Computed values

GeOF2 [Pnna], p-type transport | r2SCAN + spin-orbit coupling (remark: The holes are so heavy that they may hop rather than move in bands, which the calculation assumes) | Seebeck coefficient at 900 K (doping 1e+18 per cm³): 899 μV/K | Seebeck coefficient at 900 K (doping 1e+19 per cm³): 700 μV/K | Seebeck coefficient at 900 K (doping 1e+20 per cm³): 502 μV/K | Seebeck coefficient at 900 K (doping 1e+21 per cm³): 302 μV/K
FeCo(110) deposited on rhombohedral MoS2(0001) | r2SCAN+rVV10 | shortest distance across: 2.23 Å | interface dipole: 0.18 eV
Li3Ce2US6 [C2/m] | r2SCAN | net moment: 0.00 μB per atom
Ca2AgPuO6 [C2/m] | r2SCAN+U | energy of formation: -2.44 eV per atom
Rb3Ir2H9 [P6_3/mmc] | r2SCAN | hole mass (in the ab plane): 49 m_e | hole mass (along c): 17 m_e
NaCeScCl6 [C2/c] | r2SCAN+U | theoretical least direct gap: 0.54 eV
Hf4AlSnC2 [P-6m2] | SCAN+rVV10 | density of states within about 0.2 eV of the Fermi level: 0.294 states/eV per atom
Cu6Au5Zn [Immm] | r2SCAN | unscreened plasma energy of free electrons: 7.98 eV | least unscreened plasma energy over polarisations: 7.75 eV | plasmonic quality −ε1/ε2 at 633 nm: 1.9 | sunlight absorbed by an opaque piece: 20 % | daylight through a 10 nm film: 44 % | width of hyperbolic range: 0.00 eV
Ba5Ir2O9 [P321] | r2SCAN | elastic constant (C11): 128 GPa | elastic constant (C12): 56.5 GPa | elastic constant (C13): 50.3 GPa | elastic constant (C33): 212 GPa | elastic constant (C44): 27.4 GPa | elastic constant (C14): 0.8 GPa
CaCuTeF [P4/nmm], n-type conduction | r2SCAN + spin-orbit coupling | highest power factor over relaxation time (300 K): 32 ×10¹⁰ W/(m K² s) | highest power factor over relaxation time (600 K): 75 ×10¹⁰ W/(m K² s) | highest power factor over relaxation time (900 K): 100 ×10¹⁰ W/(m K² s)
Tb7MnBr12 [R-3] | r2SCAN+rVV10 (remark: 4f levels left out) | theoretical band gap: 0.38 eV
Ti2TaCu [P4/mmm] | r2SCAN | width of hyperbolic range: 0.00 eV | mean interband ε2 from 800 to 2500 nm: 45